{"compound": "C2I4O2Pt2", "space_group": "C2/c", "method": "HSE06+D3(BJ)", "calculated electronic band gap [eV]": 2.6}
{"compound": "W2SSe2Te", "space_group": "P3m1", "system": "+1.6% biaxial strain in the (0001) plane, other dimensions held", "method": "HSE06+D3", "calculated electronic band gap [eV]": 0.8}
{"compound": "GdYBr₃", "space_group": "#12", "method": "HSE", "calculated electronic band gap [eV]": 0.9}
{"compound": "LaRhPdP₂", "space_group": "#129", "system": "(100) facet, 6.3-Å-thick slab", "method": "HSE", "calculated electronic band gap [eV]": 0.0}
{"compound": "C28H30N4NiO8", "space_group": "P-1", "method": "HSE", "calculated electronic band gap [eV]": 3.6}
{"compound": "Cs3PSeS2", "space_group": "Cc", "method": "vdW-DF3-opt1", "calculated electronic band gap [eV]": 2.2}
{"compound": "La₃Cr₂N₆", "space_group": "#139", "method": "OFR2", "calculated electronic band gap [eV]": 0.0}
{"compound": "CaAg₂GeS₄", "space_group": "#121", "method": "HSE", "calculated electronic band gap [eV]": 2.4}
{"compound": "Tl2PbF2I4", "space_group": "I4/mmm", "method": "SCAN+rVV10", "calculated electronic band gap [eV]": 0.6}
{"compound": "Nb3Ga2", "space_group": "P4/mbm", "method": "vdW-DF3-opt2", "calculated electronic band gap [eV]": 0.0}
{"compound": "Ba₃WO₆", "space_group": "#225", "system": "at a pressure of 10 GPa", "method": "HSE", "calculated electronic band gap [eV]": 4.1}
{"compound": "Pb₂ScBiO₆", "space_group": "#225", "method": "DFT-LDA", "calculated electronic band gap [eV]": 2.3}